Calculated properties

[r²SCAN+rVV10 with HSE06 band edges] Sr4Se3S [P4/mmm], Sr vacancy, site 1b at 0 0 0.5: ZPL energy for electron capture by the -1 charge state = 2.14 eV, relaxation energy for electron capture in charge state -1 = 0.52 eV, average phonon energy for electron capture in charge state -1 = 19 meV, Huang–Rhys factor S (lower bound, electron capture, q = -1) = 27.2, classical electron capture barrier ΔE_b (initial charge -1) = 1.26 eV, peak photon energy emitted if electron capture by the -1 charge state is radiative = 1.62 eV
[PET-OMat-S (machine-learned potential)] FeRu2Al [R-3m]: bulk modulus = 216 GPa
[PBEsol+DMFT] FePt2Ni [I-4m2]: largest persistent d-electron local moment in the paramagnet = 2.687 Bohr magnetons, largest equal-time local magnetic moment of any d shell = 2.886 Bohr magnetons
[DFT (r2SCAN)] U2ReGe10 [P4/mmm]: mean atomic volume = 18.8 Å3/atom
[r²SCAN+rVV10 shifted to the HSE06 gap] AlPS4 [I222]: optical absorption edge at 1 μm⁻¹ (direct transitions only) = 4.16 eV, calculated excess of the optical onset over the energy gap = 0.60 eV, optical absorption edge at 10 μm⁻¹ (direct transitions only) = 4.99 eV, absorption coefficient at 589 nm from direct transitions = 0.00 per μm, theoretical maximum power conversion efficiency of a 0.5 μm thick solar cell from direct absorption = 0.0 %
[r²SCAN+rVV10] CdTe (100) [F-43m] with a VN (100) [Fm-3m] overlayer: d_min (film–substrate) = 2.63 Å, interface dipole potential step ΔV = -0.45 eV
[r²SCAN with HSE06 band edges] zinc tetraphosphide [P4_12_12], substitutional S impurity at the P site, 8b site (0.01, 0.9, 0.13), under growth conditions most favorable to the defect: formation energy in the +1 charge state with the Fermi level at the valence band maximum = 0.28 eV, formation energy in the 0 charge state with the Fermi level at the valence band maximum = 1.48 eV, formation energy in the -1 charge state with the Fermi level at the valence band maximum = 2.46 eV
[DFT (r2SCAN)] Mn3Co4Si [I4/mmm]: G = 127 GPa, elastic modulus (E) = 319 GPa
[r²SCAN+U] SrV2F6 [P-31m]: C11 = 94.0 GPa, C12 = 60.9 GPa, C13 = 63.1 GPa, C33 = 82.0 GPa, C44 = 36.7 GPa, C15 = 5.8 GPa
[AM05] Ca2Ag2GaSn3 [Cm], at a pressure of 0.5 GPa: mean atomic volume = 23.2 Å3/atom
[DFT (r2SCAN)] YbAl2 [Fd-3m]: shortest Al–Al bond length = 2.77 Å, Yb–Al nearest-neighbor distance = 3.24 Å
[r²SCAN+rVV10 with HSE06 band edges] Cd4ZnSe5 [R3m], Se self-interstitial, at the chemical potential limit most favorable to the defect: formation energy in the +2 charge state with the Fermi level at the valence band maximum = 1.16 eV, formation energy in the +1 charge state with the Fermi level at the valence band maximum = 0.83 eV, formation energy in the -1 charge state with the Fermi level at the valence band maximum = 3.37 eV, formation energy in the -2 charge state with the Fermi level at the valence band maximum = 4.92 eV
[DFT (r2SCAN)] SrAuInGa2 [Imm2]: unscreened intraband plasma energy = 5.74 eV, lowest unscreened intraband plasma energy over electric-field directions = 5.54 eV, lowest plasmon energy = 12.04 eV, negative of the ratio of the real to the imaginary part of the permittivity at 633 nm = 0.38, α_s (opaque sample) = 37 %, visible light transmission (VLT) through a 10 nm film = 26 %
[DFT (r2SCAN)] Sc2RuZn3 [R-3m], (10-11)-oriented surface, half a layer of Sc termination above RuZn2: vacuum work function = 3.21 eV
[DFT (r2SCAN)] Tl2ZrF6 [P4_2/mnm]: Zr–F nearest-neighbor distance = 2.02 Å, Tl–F nearest-neighbor distance = 2.67 Å
[DFT (r2SCAN)] tetragonal lanthanum iron oxyarsenide, at T = 300 K: median mean free path (MFP) of heat-conducting phonons = 46 nm, thermal-conductivity-weighted median phonon group velocity = 2.4 km s⁻¹, median τ of heat-carrying phonons = 19 ps
[r²SCAN+rVV10] Mg2PN3 (100) [Cmc2_1] with a MoS2 (0001) [R3m] overlayer: ideal work of separation = 0.48 J m⁻², d_min (film–substrate) = 2.77 Å, interface dipole potential step ΔV = 0.85 eV
[hybrid DFT (HSE06)] Bi3InO6 [R-3]: calculated maximum bandgap in the neighbourhood of the Fermi energy = 3.505 eV, calculated HOMO-LUMO gap = 3.505 eV
[DFT (r2SCAN)] RbKSe [Pnma]: orientationally averaged effective hole mass (harmonic average) = 1.664 mₑ, highest Γ-point phonon frequency of the simulation cell = 148.3 cm-1
[GW (G0W0 from r²SCAN)] caustic potash [P2_1/c]: calculated energy gap = 7.17 eV
[DFT (r2SCAN)] La3Y4S8 [C2/m], (001)-oriented surface, S termination above La3YS2 and, on the other side, Y3S4 termination above S: mean surface excess energy per unit area = 0.64 J m⁻², average of the principal surface stresses (mean of both faces, tension positive) = 1.1 N/m
[DFT (r2SCAN)] Nb3Rh2Ir [P4/mmm]: Im ε_inter at ħω = 3 eV = 22, Im ε_inter at ħω = 5 eV = 15
[DFT (r2SCAN)] Ti3Ru4Al [Pmmm]: resistivity–mean free path product along the worst axis = 25.1 ×10⁻¹⁶ Ω m²
[DFT (r2SCAN)] Ta6CoAs2 [P-62m]: heat of formation = -0.32 eV/atom